Simulation summary

When KMgMoCl6 (space group P-31c) is calculated with r2SCAN+U+rVV10, the nearest neighbours (Mo–Cl) is 2.47 Å, the nearest neighbours (Mg–Cl) is 2.50 Å and the nearest neighbours (K–Cl) is 3.07 Å.